{"compound": "AlNbO4", "space_group": "Pbcn, orthorhombic", "system": "at 300 K", "method": "DFT (r2SCAN)", "median mean free path Λ of thermal energy carriers [nm]": 11, "median phonon group velocity (heat-carrying modes) [km/s]": 3.8, "median relaxation time of heat-carrying phonons [ps]": 3.1}
{"compound": "BeS", "space_group": "P42/mnm, tetragonal", "system": "+4.5% biaxial strain in the (001) plane", "method": "DFT (r2SCAN)", "E_strained − E_unstrained [meV/atom]": 32.02, "average of the two in-plane principal stresses (tension taken as positive) [GPa]": 7.294}
{"compound": "Pa-3 PtAs2 (100)/F-43m GaSb (100) interface", "method": "r²SCAN+rVV10", "work per unit area to separate the interface into two free surfaces [J m⁻²]": 1.32, "shortest interatomic distance across the interface [Å]": 2.51, "interface dipole Δ [eV]": 1.02}
{"compound": "RaEuTa2O7", "space_group": "Immm, orthorhombic", "method": "hybrid DFT (HSE06)", "theoretical bandgap [eV]": 0.44}
{"compound": "SrZrGe2O7", "space_group": "C2, monoclinic", "system": "at 300 K", "method": "DFT (r2SCAN)", "lattice component of thermal conductivity (κl) [W/m·K]": 2.6, "lattice thermal conductivity κ_pure of isotopically pure material [W/m·K]": 2.6, "lattice thermal conductivity at a crystallite size of 100 nm [W/m·K]": 2.2, "lattice thermal diffusivity (D_lat) [mm²/s]": 1.2, "CV per unit volume [MJ/(m³ K)]": 2.23, "Cv-weighted anharmonic phonon linewidth as % of frequency": 3.2}
{"compound": "orthorhombic LaScO3", "space_group": "Pnma", "system": "+1.2% uniaxial strain along [010]", "method": "DFT (r2SCAN)", "longest Sc–neighbour distance in the first coordination sphere [Å]": 2.129, "mean transverse strain ε_trans [%]": -0.329}
{"compound": "NbFe3Ni12", "space_group": "Im-3m, cubic", "system": "double counting: fixed, bands: r2scan, kelvin: 600", "method": "r²SCAN+DMFT at 600 K with a fixed double counting", "remark": "sensitive to the assumed scattering", "paramagnetic-state power factor at 600 K from dynamical mean-field theory [μW/(cm K²)]": 4.4}
{"compound": "Ca3Ta2O8", "space_group": "Cmce, orthorhombic", "system": "at 300 K", "method": "DFT (r2SCAN)", "median mean free path Λ of thermal energy carriers [nm]": 52, "median phonon group velocity (heat-carrying modes) [km/s]": 2.7, "median relaxation time of heat-carrying phonons [ps]": 19}
{"compound": "C2H8IN", "space_group": "C2/m, monoclinic", "method": "r²SCAN+D3(BJ)", "atomic volume [A^3/atom]": 11.2}
{"compound": "NaScCl4", "space_group": "Pbcn, orthorhombic", "system": "conduction electrons", "method": "r²SCAN + spin-orbit coupling", "remark": "The electrons are so heavy that they may hop rather than move in bands, which the calculation assumes", "Seebeck coefficient S at T = 900 K and doping concentration 1e+18 cm⁻³ [uV/K]": -837, "Seebeck coefficient S at T = 900 K and doping concentration 1e+19 cm⁻³ [uV/K]": -638, "Seebeck coefficient S at T = 900 K and doping concentration 1e+20 cm⁻³ [uV/K]": -440, "Seebeck coefficient S at T = 900 K and doping concentration 1e+21 cm⁻³ [uV/K]": -239}
{"compound": "InAlSe3", "space_group": "P61, hexagonal", "method": "r²SCAN+rVV10", "elastic stiffness constant C11 [GPa]": 56.0, "elastic stiffness constant C12 [GPa]": 24.4, "elastic stiffness constant C13 [GPa]": 19.4, "elastic stiffness constant C33 [GPa]": 59.8, "elastic stiffness constant C44 [GPa]": 19.3}
{"compound": "FeTe2", "space_group": "C2/m, monoclinic", "method": "r²SCAN+rVV10", "remark": "the magnetic order is undecided", "largest site-resolved magnetic moment [μ_B]": 2.96, "μ_0M_s [T]": 0.12, "absolute DOS spin polarization at EF [%]": 20, "min(E_non-FM) − EFM [meV per magnetic atom]": -23}